First-principles data

Calculations on triclinic YMn₂S₄ (space group P1̄, No. 2) with r2SCAN meta-GGA yield a net spin moment of 0.00 Bohr magnetons per atom. Calculations on Rh<sub>4</sub>PtZn<sub>5</sub> (space group P4/mmm) with r2SCAN meta-GGA (remark: metallic, and in good metals electrons carry most of the heat) yield a B/G ratio of 2.41, a v<sub>l</sub> of 5.16 km/s, a v<sub>t</sub> of 2.66 km/s, a Debye sound velocity v<sub>D</sub> of 2.98 km/s, a θ<sub>D</sub> of 373 K and a minimum lattice thermal conductivity of 1.0 W/(m K). With HSE06 hybrid DFT, we obtain for K2LiMoCl6 (space group R-3m) a maximum absolute local magnetic moment on Mo (atomic-sphere integration) of 2.08 Bohr magnetons. With r2SCAN meta-GGA, we obtain for BaZr4S8 (space group R-3m) a net spin moment of 0.00 Bohr magnetons per atom. Calculations on AgTcH<sub>2</sub>F<sub>8</sub> (space group P-1) with HSE06 hybrid DFT yield a calculated E<sub>g</sub> of 1.72 eV. With r2SCAN+rVV10, we obtain for cubic YPd<sub>3</sub>(111) on a hexagonal InGaO<sub>3</sub>(0001) substrate a shortest distance across the interface of 2.12 Å and a dipole potential step across the interface of -0.44 eV. Calculations on La<sub>3</sub>Pd<sub>12</sub>Ga (space group P4/mmm) with r2SCAN meta-GGA yield a color coordinate L* of 76, an a* of -2, a b* of 1 and a C*<sub>ab</sub> of 3. Calculations on Mg2Al2Se5 (space group P-3m1) with r2SCAN+rVV10 (remark: without LO-TO splitting) yield a maximum zone-center phonon frequency (no LO-TO splitting) of 480 cm⁻¹. Calculations on the lithium interstitial (Li<sub>i</sub>) in CdI2-type silicon disulfide with the study of a defect (r2SCAN+rVV10, against HSE06's band edges) yield an energy of formation of the defect with the Fermi energy at the gap centre, in the growth limit that favours it of -0.20 eV and a formation energy of the interstitial with the Fermi level at midgap, referenced to the pure element of -2.34 eV. With r2SCAN+U shifted to the HSE06 gap, we obtain for CsFeGaF6 (space group C2) a long-wavelength refractive index of 1.44, an ion-clamped dielectric constant of 2.07, a real part of the complex refractive index at 589 nm of 1.45, a Δn (long-wavelength limit) of 0.002, a refractive-index anisotropy at 589 nm of 0.002 and a constringence of 74. With HSE06 hybrid DFT, we obtain for TiCr<sub>3</sub>N<sub>4</sub> (space group Pm-3m) (remark: not the ground state) a density of states N(E) averaged over approximately E<sub>F</sub> ± 0.4 eV of 0.141 states/eV per atom, a spin polarization ratio near the Fermi energy of -35.18 %, a frequency of the highest optical mode at Γ in the computed cell of 555.5 cm⁻¹ and a maximum spin magnetic moment on a single atom of 2.472 Bohr magnetons. Calculations on BaMgS<sub>2</sub> (space group Pmmn) with GGA-PBEsol yield an incompressibility of 53 GPa. Calculations on ZnInAlTeSe<sub>3</sub> (space group P1) with r2SCAN+rVV10 yield a number of 3d electrons per zinc atom in filled states of 10, a zinc 3d band centre (filled states only, valence band top at zero) of -6.69 eV, a number of 5s electrons per indium atom in filled states of 1.1, an indium 5s band centre (filled states only, valence band top at zero) of -6.05 eV, a number of 5p electrons per indium atom in filled states of 1.6 and a number of 3p electrons per aluminum atom in filled states of 1.7. With r2SCAN meta-GGA, we obtain for the (10-10) surface of WRh<sub>3</sub> (space group P6<sub>3</sub>/mmc) (d<sub>slab</sub> = 14.1 Å) a mean nearest-neighbour distance of 2.651 Å, a distance between the top and bottom atomic planes of the slab of 12.46 Å and a smallest interatomic separation of 2.594 Å. With r2SCAN meta-GGA, we obtain for CuCrZrS4 (space group Imma) a shear modulus of elasticity of 39.7 GPa, a modulus of elasticity of 104 GPa, a Poisson ratio of 0.31, a mass per unit volume of 4.22 g/cm3, a K of 89.7 GPa and a universal anisotropy index A^U of 0.20. Calculations on LaSc<sub>3</sub>Al<sub>8</sub> (space group R3m) with r2SCAN meta-GGA yield a V<sub>zz</sub> at the La nucleus of -4.18 ×10²¹ V/m², a quadrupole asymmetry parameter for lanthanum of 0.00, a magnitude of e²qQ/h at the La site of 20.8 MHz and a highest-frequency La NQR line of 4.47 MHz. Calculations on BaLaPt<sub>2</sub>Zn<sub>2</sub> (space group P-3m1) with r2SCAN meta-GGA yield a shear modulus of elasticity of 13.8 GPa, a modulus of elasticity of 38.9 GPa, a Poisson ratio of 0.40, a mass per unit volume of 9.07 g/cm3, a K of 64.6 GPa and a universal anisotropy index A^U of 1.0. Calculations on hexagonal barium nickelate (BaNiO₃) (space group P6₃mc) with GGA-PBEsol (remark: doubtful) yield a one-third of the trace of the high-frequency dielectric tensor of 6.471 and an isotropically averaged refractive index n(λ → ∞) of 2.544. With r2SCAN with HSE06 band edges, we obtain for a magnesium dopant on a lanthanum site (MgLa) in LaCuHf<sub>2</sub>N<sub>4</sub> (space group Cmcm) (remark: further charges may be stable) a charge-state transition level (−/0) referenced to the VBM of 0.08 eV and a charge-state transition level (−/0) under the CBM of 0.92 eV. Calculations on HfAgIn (space group P6<sub>3</sub>/mmc) with GGA-PBEsol (remark: without LO-TO splitting) yield a maximum zone-center phonon frequency (no LO-TO splitting) of 188 cm⁻¹. Calculations on Ta<sub>2</sub>NbW<sub>8</sub> (space group C2/m) with r2SCAN meta-GGA yield a second-order elastic constant C<sub>44</sub> of 111 GPa, a second-order elastic constant C<sub>55</sub> of 117 GPa, a second-order elastic constant C<sub>66</sub> of 114 GPa, a second-order elastic constant C<sub>15</sub> of -9.9 GPa, a second-order elastic constant C<sub>25</sub> of 0.0 GPa and a second-order elastic constant C<sub>35</sub> of 14.3 GPa. With r2SCAN meta-GGA, we obtain for LaMg<sub>2</sub>Ni<sub>3</sub> (space group P6/mmm) an imaginary part of the interband dielectric function at 0.5 eV of 27, an imaginary part of the interband dielectric function at 0.75 eV of 18, an imaginary part of the interband dielectric function at 1 eV of 14, an imaginary part of the interband dielectric function at 1.25 eV of 20, an imaginary part of the interband dielectric function at 1.5 eV of 22 and an imaginary part of the interband dielectric function at 2 eV of 16. Calculations on Tb<sub>2</sub>SeS (space group R3m) with r2SCAN meta-GGA yield a ΔE<sub>f</sub> of -2.19 eV per atom. With r2SCAN+rVV10, we obtain for C<sub>8</sub>H<sub>8</sub>K<sub>2</sub>O<sub>8</sub>Zn (space group C2/c) a number of 2p electrons per carbon atom in filled states of 2.5, a carbon 2p band centre (filled states only, valence band top at zero) of -4.96 eV, a number of 2p electrons per oxygen atom in filled states of 4.8 and an oxygen 2p band centre (filled states only, valence band top at zero) of -2.85 eV. With HSE06+SOC, we obtain for CsPt<sub>2</sub>Se<sub>3</sub> (space group R-3m) an intrinsic Seebeck coefficient at 900 K with DOS scattering of -876 μV K⁻¹. Calculations on Hf<sub>4</sub>NiSi (space group I422) with r2SCAN meta-GGA yield a partial DOS of Hf 5d states at E<sub>F</sub> per eV and Hf atom of 1.11, a partial DOS of Ni 3d states at E<sub>F</sub> per eV and Ni atom of 0.56 and a partial DOS of Si 3p states at E<sub>F</sub> per eV and Si atom of 0.24. With r2SCAN meta-GGA, we obtain for AlSbO<sub>4</sub> (aluminum antimonate) (space group Cmmm) (at T = 300 K) a phonon thermal conductivity of 45 W/(m K), a lattice thermal conductivity without isotope scattering of 45 W/(m K), a κ<sub>ph</sub> with boundary scattering for 100 nm grains of 23 W/(m K), a lattice thermal diffusivity of 16 mm²/s, a constant-volume heat capacity of 2.77 MJ/(m³ K) and an anharmonic phonon line width in % of frequency (heat-capacity-weighted average) of 0.76. Calculations on Rb<sub>3</sub>TiBr<sub>7</sub> (space group Cm) with r2SCAN+rVV10 yield a V/N of 35.6 A^3/atom. Calculations on InGaAlP<sub>3</sub> (space group Pmm2) (in the InGaAlAs<sub>3</sub> lattice) with GGA-PBEsol yield a calculated lowest direct bandgap of 0.845 eV. Calculations on electrons in ScAs3O9 (space group Cc) with HSE06+SOC yield a S (300 K, doping 1e+18 cm⁻³) of -429 μV K⁻¹, a S (300 K, doping 1e+19 cm⁻³) of -237 μV K⁻¹, a S (300 K, doping 1e+20 cm⁻³) of -82 μV K⁻¹ and a S (300 K, doping 1e+21 cm⁻³) of -17 μV K⁻¹. With r2SCAN meta-GGA, we obtain for Sr<sub>2</sub>Ta<sub>2</sub>O<sub>7</sub> (strontium pyrotantalate) (space group Cmcm) an E above hull of 0.0 meV atom⁻¹, a cohesive energy of 6.91 eV per atom, a mass per unit volume of 6.99 g/cm3 and a formation energy with SOC of -3.328 eV per atom. Calculations on Sr<sub>4</sub>N<sub>2</sub>S (space group Cmcm) with HSE06+SOC yield an intrinsic thermopower at 900 K of -568 μV K⁻¹.